First-principles data

Compound & Symmetry & Theory & Result \\
\hline
K$_2$Sr$_6$CrTi$_4$Os$_3$O$_{24}$ & R$\bar{3}$m & r2SCAN+U & volume of the conventional unit cell (hexagonal axes) 1438 Å³; number of atoms in the cell 120; volume per atom 11.98 Å³ \\
ScPdGa & P-6m2 & GGA-PBEsol & volume of the conventional unit cell (Z = 1) 50.71 Å³ \\
Li$_2$BaBi$_2$ & P4/nmm & r²SCAN & volume of the conventional unit cell 284.4 Å³; number of formula units Z 2 \\
Zn$_{15}$PtO$_{16}$ & Cm & r²SCAN & volume of the conventional unit cell 771.2 Å³; number of formula units Z 2 \\